First-principles data

- monoclinic KNaYScS$_4$ [P2/m, No. 10]: DFT (r2SCAN) mean distance from the S site to its 6 nearest neighbours 2.874 Å